Simulation summary

Within AM05+U, LaNi2Ga in P63/mmc is found to have a density of states N(E) averaged over approximately EF ± 0.2 eV of 0.739 states/eV per atom.

Within r²SCAN, VZn2Ga in P4/mmm is found to have a density of states N(E) averaged over approximately EF ± 0.2 eV of 0.296 states/eV per atom, an average vF of 4.946 10⁵ m/s, an intraband plasma frequency ωp (isotropic average) of 4.156 eV, a bare in-plane plasma frequency ωp,ab of 4.209 eV, a ħω_p,c of 4.046 eV and a directionally averaged resistivity–mean free path product of 17.43 10⁻¹⁶ Ω m².

Within LDA, SrRhAl4Si2 in P4/mmm is found to have a density of states N(E) averaged over approximately EF ± 0.2 eV of 0.226 states/eV per atom.

The (11-20) surface of ScHfN in P3m1 (4.8 Å film) was studied in r2SCAN+SOC, where its density of states N(E) averaged over approximately EF ± 0.2 eV equals 0.981 states/eV per atom.